Calculated properties

Crystal	Space group	System	Method	Remark	Result
Ba2Te3O8	C2/c	-	r²SCAN+rVV10	-	me* 3.00 m_e
V3O2F5	Immm	-	r²SCAN+U	-	vanadium 3d occupation number per atom 3.0; mean energy of the filled vanadium 3d states measured from the valence band edge -2.37 eV; oxygen 2p occupation number per atom 5.0; mean energy of the filled oxygen 2p states measured from the valence band edge -3.82 eV; fluorine 2p occupation number per atom 5.6; mean energy of the filled fluorine 2p states measured from the valence band edge -5.50 eV
rhombohedral Mg2SeS	R-3m	v_Se, growth conditions most conducive to defect formation	r²SCAN with HSE06 band edges	further charges may be stable	formation energy in the +2 charge state with the Fermi level at the valence band maximum -2.68 eV; formation energy in the +1 charge state with the Fermi level at the valence band maximum -0.64 eV; formation energy in the 0 charge state with the Fermi level at the valence band maximum 1.63 eV
hexagonal Nd3NiGaS7	P6_3	-	r²SCAN	-	shear modulus G 32.2 GPa; modulus of elasticity 82.5 GPa; ν 0.28; density 4.97 g/cm^3; bulk modulus (K) 62.8 GPa; AU 0.34
tetragonal Y5Fe2Bi	I4/mcm	-	r²SCAN	-	average Bader volume of Y 20.6 Å³; average Bader volume of Fe 30.8 Å³; average Bader volume of Bi 47.3 Å³
rhombohedral RbIF6	R-3m	-	PET-MAD-S 1.6 (machine-learned potential)	-	cell volume per atom 17.5 Å³/atom
cubic NbNi4Pd	F-43m	-	r²SCAN	-	plasma energy ħω_p 3.23 eV; √⟨v_F²⟩ 3.07 ×10⁵ m/s; ρ·λ 15.4 ×10⁻¹⁶ Ω m²; spin polarization of the current -40 %
orthorhombic BaCaAu10	Pmmm	-	r²SCAN	-	unscreened intraband plasma energy 5.31 eV; minimum unscreened plasma energy over polarizations 4.23 eV; −ε1/ε2 at 633 nm 0.39; fraction of incident sunlight absorbed by an opaque specimen 34 %; visible transmittance T_vis at a film thickness of 10 nm 42 %; spectral width of the hyperbolic regime 0.00 eV